DFT results

According to DFT-r2SCAN, CaSb₂TiO₆ (R3) has a unit-cell volume (hexagonal axes, Z = 3) of 457.3 Å³. According to DFT-r2SCAN, KCo₂As₂ (I4/mmm) has a unit cell volume (10 atoms) of 191.2 Å³ and a volume per atom of 19.12 Å³. According to PET-MAD-S 1.6 (machine-learned potential), Hf₄InBi (Cmmm) has a conventional cell volume (12 atoms) of 268.0 Å³. At the DFT-r2SCAN level, TiSiTa₂C₄ (P2/m) shows a volume of the conventional unit cell of 81.94 Å³ and a number of formula units Z of 1. According to PET-OMAD-S (machine-learned potential), In3P2As (Imm2) has a unit cell volume of 315.6 Å³ and a number of formula units Z of 2. According to DFT-r2SCAN, Y₂O₂(TeO₃) (P2₁/m) has a unit cell volume of 247.8 Å³ and a number of atoms in the cell of 16. At the N12 level, half-Heusler HfCoBi (F4̄3m) shows a volume of the unit cell of 227.1 Å³ and a number of atoms in the cell of 12. At the DFT-PBEsol level, GaSb (P4₂/mnm) shows a unit cell volume (Z = 4) of 240.5 Å³.